Be4PuH12 (space group Im-3) by r²SCAN -> mean electron effective mass 2.10 electron masses
MnTaSi2 (space group Immm) by r²SCAN -> electrons per atom (filled shells, Ta 5d) 4.2, band centre from the Fermi level (filled shells, Ta 5d) -3.25 eV, electrons per atom (filled shells, Mn 3d) 6.1, band centre from the Fermi level (filled shells, Mn 3d) -2.32 eV, electrons per atom (filled shells, Si 3p) 2.8, band centre from the Fermi level (filled shells, Si 3p) -4.64 eV
Pd2PrSi2 (116) surface (space group I4/mmm) by r²SCAN -> work function 3.84 eV
trigonal silver subfluoride (10-10)/tetragonal Ga2AsP(100) [zincblende (110)] by r2SCAN+rVV10 with HSE06 band edges (remark: this method failed a lab check: a barrier's change between two metals on one substrate) -> electron barrier 1.44 eV, hole barrier 0.32 eV
InSc2Zn (space group Cmcm) by HSEsol (remark: doubtful: the cells may differ in a second way, such as a distortion that only some of them made, so their differences needn't come from the stated change) -> density of states within about 0.2 eV of the Fermi level 0.523 states/eV per atom
PbSnCd2P4 (space group I-4) by optB88-vdW -> volume 27.5 Å³ per atom
TiRh2Al3 (space group Pm) by GGA-PBEsol -> lowest optical phonon at the zone centre (negative if imaginary) 105.1 cm⁻¹, electron-phonon coupling constant λ 0.419, electrons' mean free path at 300 K 3.943 nm
Pd8Bi2As (space group C2/m) by r²SCAN -> volume 17.1 Å³ per atom
orthorhombic Pt2Ge3(100) on top of hexagonal BaAg5(11-21) by r2SCAN+rVV10 -> work of separation 1.96 J/m², shortest distance across 2.57 Å, contact potential 1.38 eV
Mn2CSb (space group P63/mmc) by r²SCAN -> lowest optical phonon at the zone centre (negative if imaginary) 31.59 cm⁻¹
Mg6GeO8 (100) surface (space group Fm-3m) by the study of adsorption in HSE06+D4 (starting from r2SCAN's structures) -> adsorption energy of H2O by HSE06+D4 -1.90 eV, adsorption energy of NH3 by HSE06+D4 -1.69 eV, adsorption energy of H2O less that of NH3 by HSE06+D4 -0.21 eV
InSbSTe2 (space group Pm), nanosheet, 2L by r2SCAN+D3(BJ) -> cleavage energy 0.34 J/m²
In4Ag2RhBa (space group R-3m) by r²SCAN -> states at the Fermi level per eV per atom of its element (Ba 5d) 0.34, states at the Fermi level per eV per atom of its element (Rh 4d) 0.51, states at the Fermi level per eV per atom of its element (Ag 4d) 0.053, states at the Fermi level per eV per atom of its element (In 5s) 0.047, states at the Fermi level per eV per atom of its element (In 5p) 0.36
LaNa2KI6 (space group R3) by r²SCAN -> lattice constant a 8.198 Å, lattice constant c 22.48 Å, density 3.751 g/cm³, mean distance to the nearest neighbour 3.216 Å
cubic scandium oxide (space group Ia-3), F_{O}-H_{i} by HSE -> binding energy (positive if they attract) (F_O(+1) + H_i(+1) → F_O–H_i(+2)) -0.17 eV, binding energy (positive if they attract) (F_O(+1) + H_i(-1) → F_O–H_i(0)) 0.43 eV, binding energy (positive if they attract) (F_O(0) + H_i(-1) → F_O–H_i(-1)) 0.18 eV, binding energy (positive if they attract) (F_O(-1) + H_i(-1) → F_O–H_i(-2)) -0.04 eV
MoTiBa2O6 (space group I4/mmm) by r2SCAN+U -> mean Bader charge (Ba) 1.58 e, mean Bader charge (Ti) 2.35 e, mean Bader charge (Mo) 2.33 e, mean Bader charge (O) -1.31 e
Hf2CrMn (space group Fm-3m), -3% uniaxial strain along [111] by PBEsol+DMFT -> largest lasting moment of a d shell in the paramagnet 1.806 μB, largest instantaneous moment of a d shell 2.543 μB, mass enhancement of the quasiparticles 2.616
Nb2Na2Se3S (space group P3m1) by LDA -> mean electron effective mass 0.53 electron masses
Ga3AgBa (space group I4mm) by MACE-MPA-0 (machine-learned potential) -> elastic constant C44 30.62 GPa, Poisson's ratio (Hill average) 0.275, longitudinal speed of sound in a polycrystal 3.401 km/s, transverse speed of sound in a polycrystal 1.895 km/s, elastic Debye temperature 218.9 K
SnPt2BaAs (space group P21/m) by r²SCAN -> absorption of a small sphere in water (400 to 700 nm) 25 μm²/μm³, absorption of a small sphere in water (700 to 1350 nm) 5.2 μm²/μm³
C15H21N2P (space group P-1) by r2SCAN+SOC -> valence spin splitting 0.00 meV, valence spin splitting coefficient α 0.00 eV Å, conduction spin splitting 0.00 meV, conduction spin splitting coefficient α 0.00 eV Å
GaIn3Mg4Ba2 (space group P-4m2) by r²SCAN -> resistivity times mean free path along worst axis 21.8 ×10⁻¹⁶ Ω m²
CsH2PO4 (space group P21), electrons by r2SCAN+SOC -> Seebeck coefficient at 900 K (doping 1e+18 per cm³) -541 μV/K, Seebeck coefficient at 900 K (doping 1e+19 per cm³) -344 μV/K, Seebeck coefficient at 900 K (doping 1e+20 per cm³) -161 μV/K
Mn5Si2 (space group P41212) by r²SCAN -> bulk modulus 93 GPa